Compound, Symmetry, Case, Functional, Remark, Result
VTe4, P4/mcc, "(110) face, Te-terminated, with Te and V beneath, from the bulk band edges", r2SCAN+rVV10, -, surface ionization energy 4.5 eV
Ag4ZnGa, Pnma, -, DFT-r2SCAN, -, mean atoms-in-molecules (AIM) basin volume for Ag 17.4 Å³; mean atoms-in-molecules (AIM) basin volume for Zn 13.5 Å³; mean atoms-in-molecules (AIM) basin volume for Ga 15.2 Å³
P6_3/mmc YCuO2 (11-20) grown on C2/m Al2O3 (100), -, -, r2SCAN+rVV10, -, work of interfacial separation 1.02 J/m^2; smallest cross-interface atomic separation 1.93 angstrom; dipole-induced potential shift at the interface -1.24 eV
SmAsO4 (samarium arsenate), I4_1/a, at T = 600 K, DFT-r2SCAN, -, κ_lat (a axis) 5.0 W/(m K); b-axis lattice thermal conductivity 5.0 W/(m K); lattice thermal conductivity κ_l in the c direction 3.6 W/(m K)
BaAu2GaGe, Cmme, -, SG4, -, DOS within ~0.4 eV of E_F 0.504 states/eV per atom
Ta4NiIr7, C2/m, (001)-plane biaxial strain: -2%, PET-OMat-S (machine-learned potential), -, "energy difference ΔE with respect to the unstrained lattice 19.89 meV/atom; average in-plane normal stress (+ tensile, − compressive) -10.68 GPa"
CaYIr2Ga, Imm2, -, DFT-PBEsol, -, elastic Debye temperature θ_D 266.5 K
"melt-quenched amorphous C60H40 (at.%, 2.391 g/cm3)", -, -, r2SCAN+rVV10, a learned potential made the glass; the glass is under strong stress, calculated pressure 22.9 GPa
Ba2Mg12Si7, P-3, -, DFT-r2SCAN, -, formation energy -0.3 eV/atom
Sr7Pb2Nb2N6, C2, -, DFT-r2SCAN, -, average volume per atom 24 Å^3/atom
BaSc2S4O12, P-1, keeping the BaSc2Se4O12 lattice, mBEEF, -, electron band mass 1.73 mₑ
Sc2C, P-3m1, -, DFT-r2SCAN, -, mass density 3.13 g/cm3; E_compound − E_competing phases 26 meV/atom; cohesive energy 5.78 eV/atom; total density of states (TDOS) at E_F 0.44 per eV per atom
BaPbTi2O6, I4mm, (114) face, DFT-r2SCAN, -, surface formation energy 1.0 J/m^2
Ag4GeP10, R3m, -, DFT-r2SCAN, -, real dielectric function ε_1(633 nm) 14; Im(ε) at 633 nm 7.1
"largely disordered La3Hf electrode on amorphous Al2O3, with 4.5 O/nm² at the interface", -, -, r2SCAN with HSE06 band edges, a learned potential made the glass; doubtful, hole barrier height 5.366 eV
Na2Tl3InI6, C2/m, -, r2SCAN+rVV10, -, formation energy -0.9 eV/atom
Tl2HgBr2Cl2, C2/m, -, r2SCAN+rVV10, -, conduction-band density-of-states effective mass 0.73 mₑ; conduction band effective density of states N_c at 300 K 1.6e+19 per cm³; energy separation to the next conduction band 2.22 eV; hole mass 0.97 mₑ; hole density-of-states effective mass 1.4 mₑ; effective density of states for holes at T = 300 K 3.9e+19 per cm³
CuSnSb2, I-42d, -, DFT-HSE06, -, DOS within ~0.4 eV of E_F 0.410 states/eV per atom
Ti4WC2N3, R3m, -, DFT-r2SCAN, -, DOS within ~0.2 eV of E_F 0.384 states/eV per atom
TaVCo2, P4/mmm, -, DFT-r2SCAN, -, V_zz(Ta) 1.96 ×10²¹ V/m²; asymmetry parameter η of the Ta EFG tensor 0.00; modulus of the tantalum nuclear quadrupole coupling e²Qq/h 150 MHz; maximum tantalum nuclear quadrupole resonance (NQR) frequency 32.1 MHz; V_zz(V) -0.86 ×10²¹ V/m²; asymmetry parameter η of the V EFG tensor 0.00
LiTeBr4, Cccm, (010) face, r2SCAN+rVV10, -, work function φ 5.5 eV
eta′-Cu6Sn5, -, single manganese impurity atom, DFT-r2SCAN, it replaces Cu, heat of solution ΔH_sol at the solubility limit 0.21 eV; volume change ΔV 3.5 Å³ per solute atom; magnetic moment of the solute atom 3.4 Bohr magnetons
zircon-type ScAsO4, I41/amd, -, AFQMC on the volume (with the RPA's size correction), -, B_0 (AFQMC) 158.2 GPa; AFQMC atomic volume 11.44 Å^3/atom; auxiliary-field quantum Monte Carlo correction to the volume -0.8 %
Hg4CdTe5, P3m1, -, r2SCAN+rVV10, -, mean atoms-in-molecules (AIM) basin volume for Hg 29.8 Å³; mean atoms-in-molecules (AIM) basin volume for Cd 24.6 Å³; mean atoms-in-molecules (AIM) basin volume for Te 40.5 Å³